First-principles data

I-42d CaGeN2(001) on Ibam SiS2(010) by r²SCAN+rVV10 with HSE06 band edges => VBO (CaGeN2 − SiS2) 1.51 eV, CBO (CaGeN2 − SiS2) 1.64 eV
F-43m ZnS(100) deposited on I4/mmm SrO2(001) by r²SCAN+rVV10 with HSE06 band edges => VBO (ZnS − SrO2) 0.96 eV, CBO (ZnS − SrO2) -0.34 eV
P-3m1 HfS2(0001) deposited on P42/mmc PtS(100) by r²SCAN+rVV10 with HSE06 band edges => VBO (HfS2 − PtS) -1.01 eV, CBO (HfS2 − PtS) -0.726 eV
I-42d ZnSnSb2(101) on I-42d CdSnAs2(101), fit 2 by r²SCAN+rVV10 (remark: not checked against measurements) => VBO (ZnSnSb2 − CdSnAs2) 0.61 eV, CBO (ZnSnSb2 − CdSnAs2) 0.66 eV
P-3m1 La2O3(0001) deposited on Fd-3m Si(111) by r²SCAN+rVV10 with HSE06 band edges => VBO (La2O3 − Si) -3.38 eV [lab value: the interface of Si with La2O3: valence band offset = 3 eV (in size, film, XPS)]
P21/c Ba3As14(001) deposited on Cmce P(010) by r²SCAN+rVV10 with HSE06 band edges => VBO (Ba3As14 − P) -1.54 eV, CBO (Ba3As14 − P) -0.17 eV
R3m GeTe(11-20) deposited on P3121 BaZnO2(10-10) by r²SCAN+rVV10 with HSE06 band edges => VBO (GeTe − BaZnO2) 2.47 eV, CBO (GeTe − BaZnO2) -0.802 eV
P-4m2 Ga2AsP(001) [zincblende (100)] deposited on I41/a SrZnF4(001) by r²SCAN+rVV10 with HSE06 band edges => VBO (Ga2AsP − SrZnF4) 6.68 eV, CBO (Ga2AsP − SrZnF4) 0.782 eV
Pnma LaGaO3(110) on C2/c ZnSiO3(100) by r²SCAN+rVV10 with HSE06 band edges => VBO (LaGaO3 − ZnSiO3) 0.401 eV, CBO (LaGaO3 − ZnSiO3) 0.355 eV
I4/mmm Ba3In2O6(001) deposited on Ima2 Ba2In2O5(100) by r²SCAN+rVV10 with HSE06 band edges => VBO (Ba3In2O6 − Ba2In2O5) -0.0421 eV, CBO (Ba3In2O6 − Ba2In2O5) -0.106 eV
Pmn21 Cu2MgSiS4(010) on I4/mcm BaTe2(100) by r²SCAN+rVV10 with HSE06 band edges => VBO (Cu2MgSiS4 − BaTe2) -1.45 eV, CBO (Cu2MgSiS4 − BaTe2) 0.58 eV
F-43m GaAs(110) deposited on I4/mmm Sr3Ti2O7(001), coincidence cell 2 by r²SCAN+rVV10 with HSE06 band edges => VBO (GaAs − Sr3Ti2O7) 2.66 eV, CBO (GaAs − Sr3Ti2O7) 0.513 eV
I-42d AgAlS2(101) deposited on F-43m GaAs(110) by r²SCAN+rVV10 with HSE06 band edges => VBO (AgAlS2 − GaAs) -1.43 eV, CBO (AgAlS2 − GaAs) 0.46 eV
I4/mmm KrF2(101) on R-3c Al2O3(01-12) by r²SCAN+rVV10 with HSE06 band edges => VBO (KrF2 − Al2O3) -0.716 eV, CBO (KrF2 − Al2O3) -4.27 eV
I4/mmm Ca4Bi2O(001) on P42/mnm FeF2(001) by r²SCAN+rVV10 with HSE06 band edges => VBO (Ca4Bi2O − FeF2) 2.30 eV, CBO (Ca4Bi2O − FeF2) -0.483 eV
C2/c LuNbO4(010) deposited on R-3m GeSb2Te4(0001) by r²SCAN+rVV10 with HSE06 band edges => VBO (LuNbO4 − GeSb2Te4) -3.83 eV, CBO (LuNbO4 − GeSb2Te4) 1.14 eV